Calculated properties

SCAN run on Au4K4Se7S in Imm2 (remark: doubtful: it includes the strain energy of another functional's geometry) finished: energy of mixing from KAuSe2 and KAuS2 in the P4/mbm structure = 2.074 meV/atom